Computed values

platinum digermanide (#225) (spin-orbit: if heavy) was studied in the bands' velocities (r2SCAN, with PBEsol's spin-orbit correction), where its unscreened plasma frequency ω_p from the r²SCAN functional equals 5.59 eV.